Calculations on an In-on-Ag antisite (In_Ag) in In₅AgSe₈ (P4̄2m) (at the defect's most favorable μ limit) with r2SCAN+rVV10 with HSE06 band edges (remark: further charges may be stable) yield a defect formation energy with EF halfway between the VBM and CBM of -0.46 eV.
With r2SCAN+rVV10 with HSE06 band edges, we obtain for F on Te's site in BaTe3 (P-421m) (site 4e at 0.2 0.7 0.5, in the growth that favours it most) a defect formation energy with EF halfway between the VBM and CBM of 1.46 eV.
Calculations on a Zn monovacancy (V_Zn) in Zn₂HgMgSe₄ (I4̄2m) (at the defect's most favorable μ limit) with r2SCAN+rVV10 with HSE06 band edges (remark: further charges may be stable) yield a defect formation energy with EF halfway between the VBM and CBM of 1.43 eV.
Calculations on a Si-on-In antisite (Si_In) in In₂Si₂O₇ (C2/m) (at the defect's most favorable μ limit) with r2SCAN with HSE06 band edges (remark: further charges may be stable) yield a defect formation energy with EF halfway between the VBM and CBM of 1.50 eV.
With r2SCAN+rVV10 with HSE06 band edges, we obtain for an O monovacancy (v_O) in AgVO₃·H₂O (Pnma) (Wyckoff position 4c at (0.45, 0.25, 0.84), growth conditions giving the defect its lowest formation energy) a defect formation energy with EF halfway between the VBM and CBM of 2.02 eV.
Calculations on Sb at the Ge position (Sb_Ge) in Ca₃Ge₄ (P6₃/m) (12i site, fractional coordinates 0.09, 0.35, 0.1, growth regime where this defect forms most readily) with r2SCAN with HSE06 band edges yield a defect formation energy with EF halfway between the VBM and CBM of 0.64 eV.
Calculations on a Nd monovacancy (V_Nd) in Bi₂NdO₄Br (P4/mmm) (at the defect's most favorable μ limit) with r2SCAN with HSE06 band edges (remark: further charges may be stable) yield a defect formation energy with EF halfway between the VBM and CBM of 5.25 eV.
With r2SCAN with HSE06 band edges, we obtain for Sr on Ag's site in AgMg2GaS4 (I-42m) (in the growth that favours it most) a defect formation energy with EF halfway between the VBM and CBM of 1.55 eV.